crystal, space group, functional, harmonic heat capacity at 298 K by a learned potential [J/(mol K)], lab value
HfTi3N4, Cmmm, "a learned potential, harmonic, at constant volume, without any electrons' part, on a structure that the potential relaxed and DFT didn't", 148.0, -
YSbSe4, C2/m, "PET-MAD, harmonic, at constant volume, on a structure that the potential relaxed and DFT didn't", 144.0, -
LaNbSe4, P2/c, "PET-MAD, harmonic, at constant volume, on a structure that the potential relaxed and DFT didn't", 142.8, -
BaWCu2, P-3m1, "PET-MAD, harmonic, at constant volume, on a structure that the potential relaxed and DFT didn't", 96.8, -
Ni16Ge15Te, Pm, "a learned potential, harmonic, at constant volume, without any electrons' part, on a structure that the potential relaxed and DFT didn't", 746, -
HBO2, P1, "a learned potential, harmonic, at constant volume, without any electrons' part, on a structure that the potential relaxed and DFT didn't", 42.4, "HBO2 (monoclinic, P21/c): heat capacity 54.4 J/(mol K) (298.15 K)"
Zn3GaN3, P21/c, "PET-MAD, harmonic, at constant volume, on a structure that the potential relaxed and DFT didn't", 139.3, -
BaTiP2, P4/nmm, "PET-MAD, harmonic, at constant volume, on a structure that the potential relaxed and DFT didn't", 90.4, -
LiBe2GaTe4, I-42m, "a learned potential, harmonic, at constant volume, on a structure that the potential relaxed and DFT didn't", 174.4, -
Ba2SnO3, P21/c, "PET-MAD, harmonic, at constant volume, on a structure that the potential relaxed and DFT didn't", 133.2, -
TaReB, Pmma, "a learned potential, harmonic, at constant volume, on a structure that the potential relaxed and DFT didn't", 62.1, -
Cu2Co3O4, Pca21, "PET-OMat, harmonic, at constant volume, on a structure that the potential relaxed and DFT didn't", 187.2, -